r2SCAN+rVV10 gives the Bi2SnSr2 (130) surface (#36) a specific surface energy of 0.53 J/m^2.

DFT (r2SCAN) predicts that Nb2Se3 (#11) has a C46 of 12.7 GPa.

r2SCAN+rVV10 predicts that C7H12Cl6N6O6 (#5) has an occupation n_2p per N atom of 4.0, a nitrogen 2p band centre (filled states only, valence band top at zero) of -5.15 eV, an occupation n_3p per Cl atom of 5.0 and a chlorine 3p band centre (filled states only, valence band top at zero) of -2.56 eV.

DFT (r2SCAN) predicts that Ti3PSe3 (I4132) has a mean atoms-in-molecules (AIM) charge on Ti of 1.59 e, a mean atoms-in-molecules (AIM) charge on P of -1.74 e and a mean atoms-in-molecules (AIM) charge on Se of -1.01 e.

DFT (r2SCAN) predicts that Cu3POSe3 (Cm) has a strongest infrared line wavenumber of 998 1/cm, an I_IR of the strongest band of 985 km/mol, a sum of IR intensities of 2492 km/mol and a highest LO frequency of the IR-active modes of 1019 1/cm.

r2SCAN+rVV10 with HSE06 band edges predicts that Fe incorporated on the Cd sublattice in zinc blende CdTe (at the allowed chemical potentials that minimize its formation energy) has an E_f(q = +1, E_F = E_VBM) of 0.08 eV, an E_f(q = 0, E_F = E_VBM) of 0.49 eV and an E_f(q = -1, E_F = E_VBM) of 2.09 eV.

PET-MAD-S 1.6 (machine-learned potential) gives the RuV3 (001) surface (#63) (t_film = 4.2 Å) a specific surface energy of 2.88 J/m^2.

r2SCAN+rVV10 gives C20H26N4O6 (#2) a mean atomic volume of 8.7 A^3/atom.

r2SCAN+rVV10 with HSE06 band edges gives the Te vacancy in Rb2Te3 (#62) (Wyckoff position 4c at (0.24, 0.25, 0.78)) (remark: further charges may be stable) a charge-state transition level (0/2-) referenced to the VBM of 0.97 eV and a charge-state transition level (0/2-) under the CBM of 0.41 eV.

DFT (r2SCAN) predicts that SbSc7 (#225) (remark: metallic, and in good metals electrons carry most of the heat) has a bulk modulus divided by modulus of rigidity of 1.99, a longitudinal sound velocity of 5.17 km s⁻¹, a shear-wave speed c_s of 2.83 km s⁻¹, a mean sound velocity v_m of 3.16 km s⁻¹, a Debye temperature of 326 K and a minimum lattice contribution to the thermal conductivity of 0.73 W/(m K).

hybrid DFT (HSE06) gives C incorporated on the P sublattice in pseudocubic P4Si3 (#215) a charge-state transition level (0/-) referenced to the VBM of 0.52 eV and a charge-state transition level (0/-) under the CBM of 0.49 eV.

DFT (r2SCAN) gives the hexagonal GaO3Y (11-20) surface (#185) a specific surface energy of 0.89 J/m^2.

DFT (r2SCAN) predicts that IrNiY2 (#225) has a mean atoms-in-molecules (AIM) charge on Y of 1.61 e, a mean atoms-in-molecules (AIM) charge on Ni of -1.01 e and a mean atoms-in-molecules (AIM) charge on Ir of -2.20 e.

DFT (r2SCAN) predicts that Ca2IrO6Sn (#14) has a F_vib(50 K) of 62 meV/atom, a F_vib(100 K) of 61 meV/atom, a F_vib(200 K) of 52 meV/atom, a F_vib(298 K) of 36 meV/atom, a F_vib(600 K) of -52 meV/atom and a F_vib(1000 K) of -224 meV/atom.

DFT (r2SCAN) predicts that La2ScPd4Si3 (P-4m2) has an absolute value of eQV_zz/h at the scandium nucleus of 24.2 MHz and a highest NQR transition frequency for Sc of 5.18 MHz.

r2SCAN+rVV10 with HSE06 band edges gives the W(110)/La2SiO5(100) interface a Schottky barrier to the conduction band of 2.28 eV.

DFT (r2SCAN) predicts that NpP3Zn3 (#194) has an optical reflectivity R at 450 nm of 40 %, an optical reflectivity R at 550 nm of 36 %, an optical reflectivity R at 633 nm of 32 % and an optical reflectivity R at 650 nm of 32 %.

r2SCAN+rVV10 gives monolayer HfSe2 on ZrTe2 a W_ad (unrelaxed) of 0.239 J/m^2, an interfacial separation d_int of 3.521 Å, a contact work function of 5.032 eV and a vacuum level change (sheet-covered minus bare surface) of 0.049 eV.

r2SCAN+rVV10 gives SbSc2Te (#194) a DOS at the Fermi level (SOC included) of 0.61 per eV per atom.

DFT (PBEsol) predicts that Ba2CuGe2Zn (#187) has a compression modulus of 48 GPa.

DFT (PBEsol) gives BaRhZn2 (#166) a density of states N(E) averaged over approximately E_F ± 0.2 eV of 0.521 states/eV per atom, a VRH shear modulus G of 16.03 GPa, a Young's modulus E in the Hill approximation of 44.21 GPa, an elastic constant C11 of 128.7 GPa, an elastic constant C12 of 64.52 GPa and an elastic constant C13 of 24.80 GPa.

DFT (r2SCAN) predicts that the AlRe2Ti (311) surface (#225) has a specific surface energy of 2.10 J/m^2.

r2SCAN+rVV10 with HSE06 band edges gives Li incorporated on the Zn sublattice in Ba2Sb2Zn (#72) (at the allowed chemical potentials that minimize its formation energy) an E_f(q = 0, E_F = E_VBM) of 0.33 eV and an E_f(q = -1, E_F = E_VBM) of 0.35 eV.

DFT (r2SCAN) gives MgPd8Ga2 (C2/m) a C11 of 207 GPa, a C12 of 138 GPa, a C13 of 99.0 GPa, a C22 of 209 GPa, a C23 of 129 GPa and a C33 of 232 GPa.